Task: estimate the r2SCAN+rVV10 result for Cs2GaTiS4 (space group Fddd).
Answer: volume of the unit cell 1986 Å³ and number of formula units Z 8